Crystal & Symmetry & Functional & Formation energy [eV/atom] \\
\hline
Ti-V-W compound TiV$_4$W & F-43m & PET-OMat-S (machine-learned potential) & -0.04 \\